compound & symmetry & system & theory & remark & result \\
\hline
orthorhombic Ni3B (trinickel boride) & Pnma & P in dilute solid solution & r²SCAN & it replaces B & ΔH_sol at saturation 0.30 eV; volume change of the host lattice 6.6 Å³ per solute atom \\
tetragonal YB4 (yttrium tetraboride) & P4/mbm & dilute Hf at the Y position & r²SCAN & - & ΔH_sol at saturation 1.58 eV; volume change of the host lattice -5.2 Å³ per solute atom \\
Ti8AlC4 & I4/m & dilute Mg solute & r²SCAN & it replaces Al & ΔH_sol at saturation 0.03 eV; volume change of the host lattice 4.4 Å³ per solute atom \\
tetragonal BiGd2O2 & I4/mmm & Cu in dilute solid solution & r²SCAN & it replaces Bi & ΔH_sol at saturation 0.69 eV; volume change of the host lattice 2.3 Å³ per solute atom \\
B2 RuAl & Pm-3m & dilute Zr solute & r²SCAN & it replaces Al & ΔH_sol at saturation 0.13 eV; volume change of the host lattice 8.7 Å³ per solute atom; vacancy–solute binding energy at the most strongly binding neighbor site 0.08 eV \\
orthorhombic Ti2GeSi3 & Pmmn & As in dilute solid solution & r²SCAN & it replaces Ge & ΔH_sol at saturation 0.69 eV; volume change of the host lattice 0.3 Å³ per solute atom \\
tetragonal V5S4 & I4/m & Zn in dilute solid solution & r²SCAN & it replaces S & ΔH_sol at saturation 1.01 eV; volume change of the host lattice 0.2 Å³ per solute atom \\
tetragonal perovskite SRO & I4/mcm & Rh in dilute solid solution & r²SCAN & it replaces Ru & ΔH_sol at saturation 0.08 eV; volume change of the host lattice 0.4 Å³ per solute atom; solute magnetic moment 0.2 μB \\